- Cu2KF5 (C2/c): DFT-r2SCAN energy separation to the next valence band of the same spin 0.55 eV
- RhCoAs (Pnma): r2SCAN, harmonic r2SCAN frequency of the lowest optical mode at Γ (negative values denote imaginary frequencies) 75 1/cm, r2SCAN maximum zone-center phonon frequency without the nonanalytic correction 308 1/cm, lowest phonon frequency at cell-doubling wave vectors from r2SCAN (negative values denote imaginary modes) 47 1/cm, frequency of the most unstable phonon mode from r2SCAN (negative, or 0 if all modes are stable) 0 1/cm, maximum phonon wavenumber at the r2SCAN level 308 1/cm, average phonon frequency (r2SCAN) 176 1/cm
- Pt6Ag2Sn8H (Amm2), no spin: DFT-r2SCAN theoretical band gap 0.0 eV
- BiOBr(001) [P4/nmm] on top of ZrMo2O8(001) [C2/c]: r2SCAN+rVV10 with HSE06 band edges valence-band edge of BiOBr above that of ZrMo2O8 1.21 eV, conduction-band edge of BiOBr above that of ZrMo2O8 -0.323 eV
- orthorhombic CoP: DFT-r2SCAN plasma energy ħω_p 3.95 eV, √⟨v_F²⟩ 4.70 ×10⁵ m/s, resistivity–mean free path product (ρλ) 15.8 ×10⁻¹⁶ Ω m², plasma frequency along the direction where it is lowest 3.67 eV, maximum Drude plasma frequency 4.26 eV, ρ × λ (best axis) 13.9 ×10⁻¹⁶ Ω m²
- Ca2Mg (Pnma), (100) surface: r2SCAN+rVV10 surface formation energy 0.7 J/m²
- Pb2BaS3 (Immm), neutral missing sulfur atom (VS), in the sulfur-rich limit: r2SCAN+rVV10 E_form 3.1 eV
- Mn3Li2I8 (R-3m): r2SCAN+U+rVV10 formation energy per atom -1.0 eV atom⁻¹
- Pb0.745Ca0.255S (Fm-3m), random-alloy phase: r2SCAN+rVV10 formation energy per atom -1.1 eV atom⁻¹
- C8H9FN6O (P-1): DFT-r2SCAN r2SCAN gap without SOC 3.17 eV
- gamma-Ni, (331)-oriented surface, without spin polarization: DFT-r2SCAN work function Φ 4.8 eV; vs experimental value: Ni (Fm-3m): work function = 5.03 eV (polycrystal, thermionic)
- Au6RhSc2 (C2/m): DFT-r2SCAN Sc 3d orbital occupancy per atom 1.9, occupied Sc 3d band centre relative to EF -3.00 eV, Rh 4d orbital occupancy per atom 8.5, occupied Rh 4d band centre relative to EF -2.31 eV, Au 5d orbital occupancy per atom 9.7, occupied Au 5d band centre relative to EF -4.81 eV
- Ag2MgGeSe4 (C2): DFT-PBEsol total energy with respect to the I-42m-ordered phase -13.74 meV per atom
- Sc4NiCuS8 (F-43m), (311)-oriented surface: DFT-r2SCAN surface formation energy 0.7 J/m²
- KLuP2O7 (P21/c): DFT-r2SCAN maximum phonon frequency 1243 1/cm, maximum longitudinal phonon frequency at the Gamma point 1243 1/cm, mean vibrational frequency 462 1/cm, Debye temperature θD from the average phonon frequency 886 K, largest phonon DOS gap 152 1/cm, E_ZPE 85.9 meV per atom
- Si2S3Se (P-1), P-1 order with 0% unlike pairs: HSE06+D3 total energy with respect to the Cm-ordered phase -1.436 meV per atom
- Ti2NiO5 (Cmcm), (001)-oriented surface: DFT-r2SCAN surface formation energy 1.0 J/m²
- AgPt2Mg3 (P4/mmm): DFT-r2SCAN N(EF) 0.26 per eV per atom
- In4S4TeSe (Imm2): DFT-PBEsol εs 9
- Pd2Nb (I4/mmm): DFT-r2SCAN formation energy per atom -0.4 eV atom⁻¹
- HfZrGe2O8 (P-1): DFT-r2SCAN density 6.883 g/cm3, average distance from each atom to its closest neighbor 1.919 Å, unit-cell edge length a 4.648 Å, unit-cell parameter b 5.493 Å, unit-cell edge length c 5.508 Å, mean bond length at the Zr site for 6-fold coordination 2.091 Å
- IrCa2Si (R3m): r2SCAN+rVV10 width of the hyperbolic region 0.00 eV, ⟨ε2^inter⟩ (800–2500 nm) 16
- RuCdBa3O6 (R-3c): DFT-r2SCAN saturation magnetization 0.13 T
- NbBaF6 (P-1): DFT-r2SCAN second-order elastic constant C44 31.3 GPa, second-order elastic constant C55 35.2 GPa, second-order elastic constant C66 28.2 GPa, second-order elastic constant C14 -3.5 GPa, second-order elastic constant C15 -1.3 GPa, second-order elastic constant C16 3.9 GPa
- CrTiGeC (P-3m1): DFT-r2SCAN (remark: metallic, and in good metals electrons carry most of the heat) Pugh's ratio B/G 1.56, speed of sound (longitudinal) 6.98 km s⁻¹, shear wave velocity 4.11 km s⁻¹, Debye-averaged speed of sound 4.55 km s⁻¹, Debye temp. 581 K, lower limit of lattice thermal conductivity 1.6 W/(m·K)
- Os3Tc2C (P-6m2): DFT-r2SCAN formation energy per atom 0.0 eV atom⁻¹
- Ga3IrSr4 (Pmm2): DFT-r2SCAN ε2^inter(0.5 eV) 44, ε2^inter(0.75 eV) 34, ε2^inter(1 eV) 28, ε2^inter(1.25 eV) 15, ε2^inter(1.5 eV) 15, ε2^inter(2 eV) 12
- Hf(10-10) [P63/mmc]/AlGaN2(010) [Pmc21] [wurtzite (10-10)], coincidence cell 3: r2SCAN+rVV10 shortest interatomic distance across the interface 2.12 Å, interface dipole potential 0.119 eV
- Sn5Bi (P6/mmm): DFT-r2SCAN D(EF) with spin-orbit interaction 0.45 per eV per atom
- NbS4 (C2/c), arsenic substitutional on sulfur (AsS), Wyckoff site 8f, x = 0.25, y = 0.44, z = 0.56: r2SCAN+rVV10 with HSE06 band edges acceptor ionization energy (0/-) 0.73 eV, (0/-) acceptor level below the conduction band 0.87 eV
- WTlK2Br8 (P-1): r2SCAN+U+rVV10 formation energy per atom -1.0 eV atom⁻¹
- CeI2Br6 (C2/c): r2SCAN+rVV10 shifted to the HSE06 gap theoretical onset–gap separation (E_onset − E_gap) 0.01 eV, photon energy hν at the 10 per micron onset of direct absorption 2.75 eV, α at 589 nm (direct transitions only) 5.9 per μm, photovoltaic efficiency limit of a 0.5 μm film from direct optical transitions 31.6 %